First-principles data

Compound & Space group & Case & experiment & Theory & Remark & Heat of formation [eV per atom] \\
\hline
KScO$_2$ & R$\bar{3}$m & - & - & DFT (r2SCAN) & - & -3.02 \\
ReSTe & F$\bar{4}$3m & - & - & DFT (PBEsol) & - & -0.43 \\
Fr5IBr4 & Immm & - & - & r2SCAN+rVV10 & - & -1.88 \\
ZnMoO$_4$ & P$\bar{1}$ & - & formation enthalpy -1139.7 kJ/mol, or -1.9687 eV/atom & PBE+U & - & -1.91 \\
PtPd & Pmmn & - & - & hybrid DFT (HSE06) & doubtful: it includes the strain energy of another functional's geometry & -0.03 \\
MgP$_6$N$_{12}$H$_4$ & Cmce & - & - & DFT (r2SCAN) & - & -0.61 \\
SrAcGa3 & Cmcm & - & - & DFT (r2SCAN) & - & -0.65 \\
MgBeTe$_2$ & I$\bar{4}$2d & - & - & DFT (r2SCAN) & - & -0.72 \\
TaTi$_2$S$_2$Se$_4$ & P3m1 & - & - & r2SCAN+D3(BJ) & - & -1.17 \\
Ba$_2$Pt$_4$Ga$_3$Al & P$\bar{4}$m2 & - & - & DFT (r2SCAN) & - & -0.89 \\
ErRhSn & P$\bar{6}$2m & non-spin-polarized & - & DFT (r2SCAN) & - & -0.98 \\
BaTi$_2$Se$_5$ & Cm & - & - & DFT (r2SCAN) & - & -1.57 \\
InGa3AsBiSb2 & Fmm2 & - & - & PET-OMAD-S (machine-learned potential) & - & -0.08 \\
Pt$_2$S$_3$ & R$\bar{3}$m & - & - & r2SCAN+rVV10 & - & -0.40 \\
LiAgHg$_2$Br$_6$ & R$\bar{3}$ & - & - & r2SCAN+rVV10 & - & -0.73 \\
TaMoCN & P3m1 & - & - & DFT (r2SCAN) & - & -0.71 \\